{"formula": "Nb12KC8Se8", "sg": "P3m1", "xc": "DFT (r2SCAN)", "conventional cell volume (29 atoms) [Å³]": 523.5, "volume per atom [Å³]": 18.05}
{"formula": "silver metaborate (AgBO2)", "sg": "Cc", "xc": "DFT (r2SCAN)", "unit cell volume (Z = 4) [Å³]": 228.3}
{"formula": "TaAlSn2O6", "sg": "R-3", "xc": "rMS-RPBEl", "volume of the conventional unit cell (hexagonal axes) [Å³]": 366.8, "number of atoms in the cell": 30, "volume per atom [Å³]": 12.23}
{"formula": "TiZr5O6", "sg": "P-6", "xc": "DFT (PBE)", "unit cell volume [Å³]": 151.3, "number of atoms in the cell": 12}
{"formula": "Al3YN4", "sg": "Cmmm", "xc": "PET-OMat-S (machine-learned potential)", "unit cell volume [Å³]": 161.7, "number of formula units Z": 2}
{"formula": "CdAgTeI", "sg": "Cc", "xc": "r²SCAN+rVV10", "cell volume [Å³]": 557.1, "number of atoms in the cell": 16}
{"formula": "RuSr2H4", "sg": "Cmcm", "xc": "r²SCANh", "cell volume V (Z = 4) [Å³]": 435.7, "volume per atom [Å³]": 15.56}
{"formula": "SnAu2BaS2Se2", "sg": "C2", "xc": "hybrid DFT (HSE06)", "cell volume (Z = 2) [Å³]": 460.7}
{"formula": "In4Au", "sg": "C2/m", "xc": "PET-OMat-S (machine-learned potential)", "cell volume (10 atoms) [Å³]": 262.2}
{"formula": "InAlHgSe4", "sg": "C2", "xc": "PW91", "unit cell volume [Å³]": 405.5, "number of formula units Z": 2}
{"formula": "Sc6Ba5O14", "sg": "Cmc2_1", "xc": "DFT (r2SCAN)", "unit cell volume [Å³]": 1839, "number of formula units Z": 4, "volume per atom [Å³]": 18.39}
{"formula": "orthorhombic yttrium nickelate perovskite", "xc": "DFT (r2SCAN)", "unit cell volume (20 atoms) [Å³]": 210.0}
{"formula": "As2Pb2O7", "sg": "Fd-3m", "xc": "DFT (r2SCAN)", "unit cell volume [Å³]": 1095, "number of formula units Z": 8}
{"formula": "AlCu6Ti5", "sg": "Immm", "xc": "EAM (force field)", "remark": "doubtful: it relaxed to a cell whose proportions differ from the given one's by over 8%", "unit cell volume [Å³]": 351.7, "number of formula units Z": 2}
{"formula": "LiIrF6", "sg": "R-3", "xc": "MACE-MPA-0 (machine-learned potential)", "volume of the unit cell (hexagonal axes, 24 atoms) [Å³]": 346.2}
{"formula": "CaRb2Br4", "sg": "I4/mmm", "xc": "DFT (r2SCAN)", "cell volume (Z = 2) [Å³]": 550.1}